Within r2SCAN+rVV10, K2Cr2TiTe6 in #12 is found to have a magnetic moment of 6.00 μB per formula unit.

Mg2Ni4Ag6B in #227 was studied in DFT-PBE, where its magnetic moment equals 0.00 μB per formula unit.

SrGe2 in #62 was studied in DFT-r2SCAN, where its magnetic moment equals 0.00 μB per formula unit.

Co2Ni2GeSi in P4mm was studied in PBEsol+SOC (remark: another spin order may be lower), where its magnetic moment equals 0.87 μB per formula unit.

ScZrZnIn in #47 was studied in DFT-r2SCAN, where its magnetic moment equals 0.00 μB per formula unit.

Within OFR2, FeCo3B4 in #36 (remark: another spin order may be lower) is found to have a magnetic moment of 0.90 μB per formula unit.

Cs2TeI4 in #123 was studied in r2SCAN+rVV10, where its magnetic moment equals 0.00 μB per formula unit.

Within vdW-DF-C09, L12 Pt3Ni (remark: doubtful; other calculations of this phase find no net moment) is found to have a magnetic moment of 1.24 μB per formula unit.

Ti5Ru in #194 was studied in DFT-r2SCAN, where its magnetic moment equals 1.54 μB per formula unit.

Within DFT-r2SCAN, Y2FePt3Ge4 in #115 is found to have a magnetic moment of 0.00 μB per formula unit.

Within DFT-r2SCAN, WBe2B2 in I4/mmm is found to have a magnetic moment of 0.00 μB per formula unit.

Hf3Te in #223 was studied in DFT-r2SCAN, where its magnetic moment equals 0.00 μB per formula unit.

Within DFT-r2SCAN, Sr3Sn2O7 in #63 is found to have a magnetic moment of 0.00 μB per formula unit.

BaCa2MgCu in #123 was studied in DFT-r2SCAN, where its magnetic moment equals 0.55 μB per formula unit.

Within r2SCAN+rVV10, MgTi4Co5 in #123 (remark: the magnetic order is undecided) is found to have a magnetic moment of 3.2 μB per formula unit.

Within DFT-r2SCAN, KYb3N in P63/mmc is found to have a magnetic moment of 0.19 μB per formula unit.